Calculated properties

r²SCAN run on Pd₄Au₃ (space group Immm) finished: elastic constant (C44) = 70.7 GPa, elastic constant (C55) = 16.9 GPa, elastic constant (C66) = 72.4 GPa
r²SCAN run on MoRhCu (space group Imm2) finished: volume = 13.6 Å³/atom
r²SCAN run on CaPt₃ (space group R3̄m) finished: unscreened plasma energy of free electrons = 3.71 eV, least unscreened plasma energy over polarisations = 2.40 eV, plasmonic quality −ε1/ε2 at 633 nm = 0.45, sunlight absorbed by an opaque piece = 34 %, daylight through a 10 nm film = 22 %, width of hyperbolic range = 0.00 eV
PBEsol run on WVC (space group P3̄m1) finished: volume = 11.5 Å³/atom
r²SCAN run on Sr6RhGa2 (space group P-62m) finished: states at the Fermi level = 0.44 per eV per atom
r2SCAN+rVV10 run on RbScGeTe₃ (space group P2₁/m) finished: electrons per atom (filled shells, Ge 4p) = 2.3, electrons per atom (filled shells, Te 5s) = 1.8, band centre from the valence band top (filled shells, Te 5s) = -10.77 eV, electrons per atom (filled shells, Te 5p) = 4.6, band centre from the valence band top (filled shells, Te 5p) = -2.22 eV
HSE06 + spin-orbit coupling run on CuCdAlTe₃ (space group Cm), electron carriers finished: Seebeck coefficient at 900 K (doping 1e+18 per cm³) = -524 μV/K, Seebeck coefficient at 900 K (doping 1e+19 per cm³) = -340 μV/K, Seebeck coefficient at 900 K (doping 1e+20 per cm³) = -201 μV/K
HSE06 run on amorphous Si3N4, S on N's site, mean over sites (remark: this method failed its lab check in oxides; a learned potential made the glass) finished: transition level above valence band (0/-1) = 2.92 eV, transition level below conduction band (0/-1) = 1.29 eV, transition level above valence band (+1/-1) = 2.72 eV, transition level below conduction band (+1/-1) = 1.48 eV